DFT results

Ti3SbO2 [No. 164] (P = 6 GPa) was studied in PBEsol+DMFT, where its electronic heat capacity coefficient equals 17.664 mJ/(mol K²).
Within PBEsol+DMFT, VPd3 [No. 221] is found to have an electronic heat capacity coefficient of 71.80 mJ/(mol K²).
Cr2As [No. 129] was studied in PBEsol+DMFT, where its electronic heat capacity coefficient equals 17.871 mJ/(mol K²).
A thin film exposing the (010) face of Ni2GaP (approximately 8 Å thick, indexed in the unit cell of the ordered structure) was studied in PBEsol+DMFT, where its electronic heat capacity coefficient equals 6.996 mJ/(mol K²).
Within PBEsol+DMFT, CoNi2 [No. 141] is found to have an electronic heat capacity coefficient of 69.12 mJ/(mol K²).
Mo [Im-3m] was studied in PBEsol+DMFT, where its electronic heat capacity coefficient equals 1.524 mJ/(mol K²). When it is measured, the Sommerfeld coefficient is 1.83 mJ/(mol K²).
MgCo2As2 [No. 69] was studied in PBEsol+DMFT, where its electronic heat capacity coefficient equals 17.680 mJ/(mol K²).
Within PBEsol+DMFT, TiIrCoAl [No. 216] (P = 12 GPa) is found to have an electronic heat capacity coefficient of 18.756 mJ/(mol K²).
Within PBEsol+DMFT, LiMoPO [No. 51] (+2.4% equibiaxial strain in (100), other strain components zero) is found to have an electronic heat capacity coefficient of 11.764 mJ/(mol K²).
Within PBEsol+DMFT, LaMnRuP2 [No. 22] is found to have an electronic heat capacity coefficient of 7.025 mJ/(mol K²).
Within PBEsol+DMFT, Fe5Ga4Si [No. 123] (in the unit cell of Fe5Al4Si) is found to have an electronic heat capacity coefficient of 53.96 mJ/(mol K²).
Within PBEsol+DMFT, ScFe2Ga4 [No. 139] (P = 6 GPa) is found to have an electronic heat capacity coefficient of 90.58 mJ/(mol K²).
Within PBEsol+DMFT, TiMoCN [P31m] is found to have an electronic heat capacity coefficient of 4.956 mJ/(mol K²).
TaNi6Sb [No. 123] was studied in PBEsol+DMFT, where its electronic heat capacity coefficient equals 23.336 mJ/(mol K²).
Co3PtSi8 [Pm-3m] was studied in PBEsol+DMFT, where its electronic heat capacity coefficient equals 9.98 mJ/(mol K²).
Within PBEsol+DMFT, Ti2VC [No. 194] is found to have an electronic heat capacity coefficient of 17.200 mJ/(mol K²).
Ti2CS [No. 160] was studied in PBEsol+DMFT, where its electronic heat capacity coefficient equals 1.192 mJ/(mol K²). In the lab, Ti2CS (MAX phase, P63/mmc) shows a Sommerfeld coefficient of 3.8 mJ/(mol K²) (low-temperature heat capacity).
Zr3IrCo2 [No. 164] was studied in PBEsol+DMFT, where its electronic heat capacity coefficient equals 27.690 mJ/(mol K²).
Within PBEsol+DMFT, Ru2VO6 [No. 65] is found to have an electronic heat capacity coefficient of 21.195 mJ/(mol K²).
ScRuSn5 [No. 123] was studied in PBEsol+DMFT, where its electronic heat capacity coefficient equals 8.897 mJ/(mol K²).
Zr4Pt2NiPd [No. 6] ((001) plane strained biaxially by -0.8%) was studied in PBEsol+DMFT, where its electronic heat capacity coefficient equals 14.944 mJ/(mol K²).
Rh2PtNiAl4 [No. 166] (under +3% shear between [1-100] and [0001]) was studied in PBEsol+DMFT, where its electronic heat capacity coefficient equals 10.640 mJ/(mol K²).
Within PBEsol+DMFT, La3Ni2N3P2(100) surface [No. 139] (d_slab = 3.8 Å) is found to have an electronic heat capacity coefficient of 21.25 mJ/(mol K²).
Co2N (dicobalt nitride) [No. 58] (under +1.8% shear between [001] and [100]) was studied in PBEsol+DMFT, where its electronic heat capacity coefficient equals 14.085 mJ/(mol K²).
Within PBEsol+DMFT, Nb5Cu [No. 10] is found to have an electronic heat capacity coefficient of 18.090 mJ/(mol K²).
Within PBEsol+DMFT, Al2Co [I41/amd] is found to have an electronic heat capacity coefficient of 5.853 mJ/(mol K²).
Within PBEsol+DMFT, Ti2P [Pnma] is found to have an electronic heat capacity coefficient of 8.289 mJ/(mol K²).
Within PBEsol+DMFT, Hf3VN [No. 12] is found to have an electronic heat capacity coefficient of 11.180 mJ/(mol K²).
Hf2TaNbGe2(001) surface [No. 71] (d_slab = 7.3 Å) was studied in PBEsol+DMFT, where its electronic heat capacity coefficient equals 8.532 mJ/(mol K²).
Sc4CoCu2Ga [R-3m] (-1.2% biaxial strain in the (10-10) plane) was studied in PBEsol+DMFT, where its electronic heat capacity coefficient equals 10.456 mJ/(mol K²).
Within PBEsol+DMFT, Ti2PtAl3 [No. 65] (under +4.5% shear between [100] and [010]) is found to have an electronic heat capacity coefficient of 12.936 mJ/(mol K²).
Within PBEsol+DMFT, Mg2Co3As [No. 166] is found to have an electronic heat capacity coefficient of 35.256 mJ/(mol K²).